1. Ca2In3Bi3 intermetallic (Pmmm): r2SCAN+rVV10 In 5s orbital occupancy per atom 1.5, occupied In 5s band center relative to the Fermi level -4.88 eV, In 5p orbital occupancy per atom 2.0, Bi 6s orbital occupancy per atom 1.8, occupied Bi 6s band center relative to the Fermi level -10.89 eV, Bi 6p orbital occupancy per atom 3.5
2. LaIrPd2Al4 intermetallic (R-3m): r²SCAN Pd 4d orbital occupancy per atom 9.3, occupied Pd 4d band center relative to the Fermi level -4.06 eV, Al 3p orbital occupancy per atom 2.1, occupied Al 3p band center relative to the Fermi level -3.70 eV
3. FePtAl2 intermetallic (P4/mmm): r²SCAN Fe 3d orbital occupancy per atom 6.9, occupied Fe 3d band center relative to the Fermi level -2.36 eV, Pt 5d orbital occupancy per atom 9.1, occupied Pt 5d band center relative to the Fermi level -4.59 eV, Al 3p orbital occupancy per atom 2.3, occupied Al 3p band center relative to the Fermi level -4.67 eV
4. YPt2In intermetallic (P21/m): r²SCAN In 5p orbital occupancy per atom 2.1, occupied In 5p band center relative to the Fermi level -3.54 eV
5. sodium manganese oxide Na5MnO4 (Pmn21): r2SCAN+U Mn 3d orbital occupancy per atom 5.0, band center ε_3d − E_VBM of occupied Mn states -3.13 eV, O 2p orbital occupancy per atom 5.3, band center ε_2p − E_VBM of occupied O states -2.26 eV
6. Nd2As4O9 (P-1): r²SCAN Nd 5d orbital occupancy per atom 1.1, band center ε_5d − E_VBM of occupied Nd states -3.38 eV, As 4s orbital occupancy per atom 1.3, band center ε_4s − E_VBM of occupied As states -6.95 eV, As 4p orbital occupancy per atom 1.8, band center ε_4p − E_VBM of occupied As states -3.75 eV
7. cesium nickel plutonium fluoride Cs2Ni3PuF12 (C2/m): r2SCAN+U Pu 5f orbital occupancy per atom 4.6, band center ε_5f − E_VBM of occupied Pu states -2.41 eV, F 2p orbital occupancy per atom 5.6, band center ε_2p − E_VBM of occupied F states -3.65 eV
8. YAsS4 (P-1): r2SCAN+rVV10 Y 4d orbital occupancy per atom 1.7, As 4s orbital occupancy per atom 1.4, band center ε_4s − E_VBM of occupied As states -12.83 eV, As 4p orbital occupancy per atom 2.7, S 3p orbital occupancy per atom 4.5, band center ε_3p − E_VBM of occupied S states -2.07 eV
9. MgRu2Ga2 intermetallic (P4/mbm): r²SCAN Ru 4d orbital occupancy per atom 7.7, occupied Ru 4d band center relative to the Fermi level -2.13 eV, Ga 4s orbital occupancy per atom 1.1, occupied Ga 4s band center relative to the Fermi level -7.45 eV, Ga 4p orbital occupancy per atom 2.3, occupied Ga 4p band center relative to the Fermi level -3.75 eV
10. ScNiCuGa (F-43m): r²SCAN Ga 4s orbital occupancy per atom 1.2, occupied Ga 4s band center relative to the Fermi level -7.18 eV, Ga 4p orbital occupancy per atom 2.9, occupied Ga 4p band center relative to the Fermi level -3.15 eV
11. ytterbium rhodium germanide YbRhGe (Pnma): r²SCAN Yb 5d orbital occupancy per atom 1.9, occupied Yb 5d band center relative to the Fermi level -3.45 eV, Yb 4f orbital occupancy per atom 13.7, occupied Yb 4f band center relative to the Fermi level -0.29 eV, Rh 4d orbital occupancy per atom 8.4, occupied Rh 4d band center relative to the Fermi level -2.60 eV
12. C15H11ClN2O3 (P-1): r2SCAN+rVV10 C 2p orbital occupancy per atom 2.6, band center ε_2p − E_VBM of occupied C states -4.82 eV, H 1s orbital occupancy per atom 0.7, band center ε_1s − E_VBM of occupied H states -5.03 eV, O 2p orbital occupancy per atom 4.4, band center ε_2p − E_VBM of occupied O states -3.76 eV
13. rubidium sodium zinc fluoride Rb3NaZn2F8 (P-3m1): r²SCAN Rb 4p orbital occupancy per atom 6.0, band center ε_4p − E_VBM of occupied Rb states -7.42 eV, Zn 3d orbital occupancy per atom 9.9, band center ε_3d − E_VBM of occupied Zn states -2.63 eV, F 2p orbital occupancy per atom 5.8, band center ε_2p − E_VBM of occupied F states -1.47 eV
14. AgAl(SeO3)2 (Pna21): r²SCAN Ag 4d orbital occupancy per atom 9.9, band center ε_4d − E_VBM of occupied Ag states -1.60 eV, Al 3p orbital occupancy per atom 0.8, band center ε_3p − E_VBM of occupied Al states -5.58 eV, Se 4p orbital occupancy per atom 2.1, band center ε_4p − E_VBM of occupied Se states -5.64 eV
15. La2Au3Ga4Sn intermetallic (P-4m2): r²SCAN Sn 5p orbital occupancy per atom 2.6, occupied Sn 5p band center relative to the Fermi level -3.91 eV
16. BaSr12Ca5 intermetallic (C2/m): r²SCAN Ba 5p orbital occupancy per atom 6.0, occupied Ba 5p band center relative to the Fermi level -14.59 eV
17. indium aluminum telluride InAlTe3 (Cc): r2SCAN+rVV10 In 5s orbital occupancy per atom 1.1, band center ε_5s − E_VBM of occupied In states -6.08 eV, In 5p orbital occupancy per atom 1.7, Al 3p orbital occupancy per atom 1.8, Te 5s orbital occupancy per atom 1.7, band center ε_5s − E_VBM of occupied Te states -10.97 eV
18. La8Zr (I4/mmm): r²SCAN La 5d orbital occupancy per atom 2.4, occupied La 5d band center relative to the Fermi level -0.95 eV, La 4f orbital occupancy per atom 0.1, occupied La 4f band center relative to the Fermi level -0.59 eV, Zr 4d orbital occupancy per atom 2.8, occupied Zr 4d band center relative to the Fermi level -0.79 eV
19. C19H14O3 (P-1): r2SCAN+rVV10 C 2p orbital occupancy per atom 2.8, band center ε_2p − E_VBM of occupied C states -4.84 eV, H 1s orbital occupancy per atom 0.7, band center ε_1s − E_VBM of occupied H states -5.62 eV, O 2p orbital occupancy per atom 4.4, band center ε_2p − E_VBM of occupied O states -3.78 eV
20. SrCuAgGe2 (I-4m2): r²SCAN Cu 3d orbital occupancy per atom 9.8, occupied Cu 3d band center relative to the Fermi level -2.91 eV, Ag 4d orbital occupancy per atom 9.8, occupied Ag 4d band center relative to the Fermi level -5.35 eV, Ge 4s orbital occupancy per atom 1.6, occupied Ge 4s band center relative to the Fermi level -8.63 eV
21. Ca2Ni3Sn5 intermetallic (Ibam): r²SCAN Ni 3d orbital occupancy per atom 9.0, occupied Ni 3d band center relative to the Fermi level -1.91 eV, Sn 5s orbital occupancy per atom 1.5, occupied Sn 5s band center relative to the Fermi level -7.61 eV, Sn 5p orbital occupancy per atom 3.1, occupied Sn 5p band center relative to the Fermi level -3.13 eV
22. Y10CoAl3 intermetallic (P63/mmc): r²SCAN Y 4d orbital occupancy per atom 2.0, occupied Y 4d band center relative to the Fermi level -1.26 eV, Co 3d orbital occupancy per atom 7.9, occupied Co 3d band center relative to the Fermi level -1.71 eV, Al 3p orbital occupancy per atom 2.4, occupied Al 3p band center relative to the Fermi level -1.83 eV
23. lanthanum magnesium germanide LaMg5Ge2 (Immm): r²SCAN La 5d orbital occupancy per atom 2.5, occupied La 5d band center relative to the Fermi level -2.06 eV, La 4f orbital occupancy per atom 0.2, occupied La 4f band center relative to the Fermi level -1.47 eV, Ge 4s orbital occupancy per atom 1.7, occupied Ge 4s band center relative to the Fermi level -8.87 eV
24. HfAu5 (C2/m): r²SCAN Hf 5d orbital occupancy per atom 3.1, occupied Hf 5d band center relative to the Fermi level -3.42 eV, Au 5d orbital occupancy per atom 9.7, occupied Au 5d band center relative to the Fermi level -4.77 eV
25. C24H24N4O4Si (P-1): r2SCAN+rVV10 C 2p orbital occupancy per atom 2.7, band center ε_2p − E_VBM of occupied C states -4.62 eV, O 2p orbital occupancy per atom 4.6, band center ε_2p − E_VBM of occupied O states -4.38 eV
26. YMg4Ag intermetallic (Pmma): r²SCAN Y 4d orbital occupancy per atom 2.6, occupied Y 4d band center relative to the Fermi level -1.18 eV, Ag 4d orbital occupancy per atom 9.9, occupied Ag 4d band center relative to the Fermi level -5.63 eV
27. C6H5O3N (P21): r2SCAN+rVV10 C 2p orbital occupancy per atom 2.6, band center ε_2p − E_VBM of occupied C states -5.44 eV, H 1s orbital occupancy per atom 0.6, band center ε_1s − E_VBM of occupied H states -6.59 eV, O 2p orbital occupancy per atom 4.7, band center ε_2p − E_VBM of occupied O states -3.18 eV
28. rhodium tin sulfide Rh2Sn3S3 (R-3): r²SCAN Rh 4d orbital occupancy per atom 8.3, band center ε_4d − E_VBM of occupied Rh states -2.89 eV, Sn 5s orbital occupancy per atom 1.5, band center ε_5s − E_VBM of occupied Sn states -7.44 eV, Sn 5p orbital occupancy per atom 2.1, S 3p orbital occupancy per atom 4.5
29. In12Ga2Sn5 intermetallic (C2/m): r²SCAN In 5s orbital occupancy per atom 1.3, occupied In 5s band center relative to the Fermi level -4.62 eV, In 5p orbital occupancy per atom 1.7, occupied In 5p band center relative to the Fermi level -3.67 eV, Ga 4s orbital occupancy per atom 1.2, occupied Ga 4s band center relative to the Fermi level -6.02 eV
30. C6H9N5Pd (P-1): r2SCAN+rVV10 H 1s orbital occupancy per atom 0.6, band center ε_1s − E_VBM of occupied H states -5.98 eV
31. ScMg4Ag intermetallic (P4/mmm): r²SCAN Sc 3d orbital occupancy per atom 2.1, occupied Sc 3d band center relative to the Fermi level -0.82 eV, Ag 4d orbital occupancy per atom 9.9, occupied Ag 4d band center relative to the Fermi level -5.41 eV
32. calcium lead tin chloride CaPbSn2Cl8 (P-1): r2SCAN+rVV10 Pb 6s orbital occupancy per atom 2.0, band center ε_6s − E_VBM of occupied Pb states -6.50 eV, Pb 6p orbital occupancy per atom 1.2, Sn 5s orbital occupancy per atom 1.9, band center ε_5s − E_VBM of occupied Sn states -4.25 eV, Sn 5p orbital occupancy per atom 1.3